First-principles data

Compound	Symmetry	Theory	Result
MgV(CO3)2	No. 148	r²SCAN + SOC	V orbital moment for magnetization along [−0.02 1 0] -0.027 Bohr magnetons
LaFeBN	No. 129	r²SCAN + SOC	μ_orb of La (spins ∥ c) -0.002 Bohr magnetons; μ_orb of Fe (spins ∥ c) 0.041 Bohr magnetons; μ_orb of Fe (spins ∥ a) 0.046 Bohr magnetons
Tl2Cu(CO3)2	No. 14	r²SCAN + SOC	Cu orbital moment for magnetization along [1 0 0.04] 0.024 Bohr magnetons; Cu orbital moment for magnetization along [0.38 0 1] 0.039 Bohr magnetons
Ti3CrB4	No. 6	r²SCAN + SOC	Cr orbital magnetic moment (spin quantization axis along b) -0.008 Bohr magnetons
Co2NiAl	No. 119	r²SCAN + SOC	μ_orb of Ni (spins ∥ c) 0.022 Bohr magnetons
LaMgMnGe2	No. 119	r²SCAN + SOC	μ_orb of La (spins ∥ c) 0.000 Bohr magnetons